Simulation summary

BiFe0.75Al0.25O3 (No. 161), random solid solution / r2SCAN+U / heat of formation: -1.7 eV/atom
monoclinic copper zirconium oxide Cu3ZrO4 (No. 14) / r2SCAN / heat of formation: -1.7 eV/atom